{"formula": "Cs2CuPuBr6", "sg": "C2/m, #12", "xc": "r2SCAN+rVV10", "volume [Å³/atom]": 34.2}